Computed values

RbLiCuAs (space group P2_1/m)
functional: TASK
remark: doubtful
hole mass (harmonic mean over directions): 0.352 m_e

MgInAlO4 (space group P4_122)
functional: r2SCAN
volume: 10.8 Å³ per atom

C12H12CoO6 (space group P2_1/c)
functional: r²SCAN+rVV10
mean Bader charge (Co): 1.49 e
mean Bader charge (H): 0.26 e
mean Bader charge (C): 0.25 e
mean Bader charge (O): -1.27 e

Ti3AlN (space group Pm-3m)
functional: OFR2
density of states within about 0.4 eV of the Fermi level: 0.980 states/eV per atom

ZnBe3Se4 (space group P-43m)
functional: HSE06
calculated least direct gap: 3.56 eV
calculated band gap with spin-orbit coupling: 3.41 eV
density: 4.58 g/cm³
energy above competing phases: 31 meV/atom

Ta3Ru4Zn (space group Pmmm)
functional: r2SCAN
net spin moment (with spin-orbit coupling): 0.00 μB per formula unit

HgSnS2 (space group Amm2)
functional: rVV10
density of states within about 0.2 eV of the Fermi level: 0.406 states/eV per atom
mean Fermi velocity: 6.612 10⁵ m/s

CrFe2Zn (space group Cmmm)
functional: r2SCAN
site moments (Cr): -0.39 μB
site moments (Fe): 2.65 μB
site moments (Zn): -0.05 μB